DFT results

Formula, Space group, Case, Theory, Isomer shift against InSb (Sb) [mm/s], Quadrupole coupling (Sb) [mm/s], Field gradient Vzz (Sb) [×10²¹ V/m²], Field gradient's asymmetry (Sb)
Zr5CSb3, P63/mcm, 121Sb Mössbauer spectrum, DFT-r2SCAN, 1.77, 6.62, -15.1, 0.89
tetragonal Ni2Zr5Sb, "I4/mcm, tetragonal", 121Sb Mössbauer spectroscopy, DFT-r2SCAN, 2.27, -1.28, 2.91, 0.00